crystal & space group & theory & remark & result \\
\hline
Rb$_{2}$MgBe$_{2}$Se$_{4}$ & C2/m, No. 12 & DFT-r2SCAN & - & cell volume (Z = 2) 434.0 Å³ \\
Cs$_{2}$I$_{6}$Th & Fm$\bar{3}$m, no. 225 & r2SCAN+rVV10 & - & unit cell volume 1704 Å³; number of atoms in the cell 36 \\
LiBS2 & R3m & DFT-r2SCAN & - & unit cell volume (hexagonal axes) 182.6 Å³; number of atoms in the cell 12 \\
monoclinic FeNbO$_{4}$ & P2/c, No. 13 & DFT-PBEsol & not the ground state & cell volume (12 atoms) 129.6 Å³ \\